Li8GeO6 (P6_3cm) was studied in r2SCAN, where its unit cell volume (Z = 2) equals 276.9 Å³.
Within Stillinger-Weber (force field), Cd4SSe3 (Pm) is found to have a unit cell volume of 215.6 Å³ and a number of formula units Z of 1.
ordered PtGe0.5Si0.5 (Pmn2_1) was studied in PET-OMat-S (machine-learned potential), where its unit cell volume equals 128.5 Å³ and its number of atoms in the cell equals 8.
Within revPBE, NaSb (P2_1/c) is found to have a unit cell volume (Z = 8) of 509.8 Å³ and a volume per atom of 31.86 Å³.
CuCrS2 (R3m) was studied in MACE-MPA-0 (machine-learned potential), where its unit cell volume (hexagonal axes) equals 199.9 Å³ and its number of atoms in the cell equals 12.
Within r2SCAN+rVV10, GaHf2GeTe2 (P63/mmc) is found to have a unit cell volume of 288.7 Å³ and a number of atoms in the cell of 12.
Within r2SCAN+rVV10, Na5CaSnSb (Pmm2) is found to have a unit cell volume (Z = 1) of 215.0 Å³.
Within r2SCAN+rVV10, SnTe5 (P2/m) is found to have a unit cell volume (Z = 1) of 193.0 Å³.
K2Mg2SbBi (P4mm) was studied in r2SCAN, where its unit cell volume equals 196.4 Å³ and its number of atoms in the cell equals 6.
Within rev-vdW-DF2, MgCu2ZnO4 (Pmm2) is found to have a unit cell volume of 88.37 Å³, a number of atoms in the cell of 8 and a volume per atom of 11.05 Å³.
HfBeB (P-6m2) was studied in r2SCAN, where its unit cell volume equals 33.72 Å³ and its number of formula units Z equals 1.
HfPd6Cd (P4/mmm) was studied in r2SCAN, where its unit cell volume equals 127.0 Å³, its number of formula units Z equals 1 and its volume per atom equals 15.87 Å³.
Ga4NP2As (P3m1) was studied in r2SCAN, where its unit cell volume equals 148.4 Å³ and its number of atoms in the cell equals 8.
Sc4Se3S2 (C2/m) was studied in r2SCAN+rVV10, where its unit cell volume (Z = 2) equals 376.0 Å³.
LiFe(CO3)(SO4) (P2_1) was studied in r2SCAN+U, where its unit cell volume equals 317.9 Å³ and its number of atoms in the cell equals 22.
PbGe5 (C2/m) was studied in PBEsol, where its unit cell volume equals 616.3 Å³ and its number of atoms in the cell equals 24.
η-Ti3N2 was studied in r2SCAN, where its unit cell volume (hexagonal axes, Z = 3) equals 167.2 Å³.
Within LDA, rock-salt VH is found to have a unit cell volume of 58.08 Å³ and a number of formula units Z of 4.
Within PBEsol, W5TaMo3 (Imm2) is found to have a unit cell volume (Z = 2) of 284.1 Å³.
Ga4Se3S (P3m1) was studied in PBE+D3(BJ), where its unit cell volume equals 190.0 Å³ and its number of formula units Z equals 1.
InRhTe2 (R-3m) was studied in optB88-vdW, where its unit cell volume (hexagonal axes) equals 364.6 Å³ and its number of atoms in the cell equals 12.
Within PET-MAD-S 1.6 (machine-learned potential), ordered Sn0.5Ge0.5Si2P4 (Pm) is found to have a unit cell volume (14 atoms) of 310.4 Å³.
Within r2SCAN+rVV10, Ga2Se (I4_1/amd) is found to have a unit cell volume of 291.7 Å³ and a number of atoms in the cell of 12.
BaZnP2O7 (P-1) was studied in r2SCANh, where its unit cell volume (Z = 2) equals 287.1 Å³.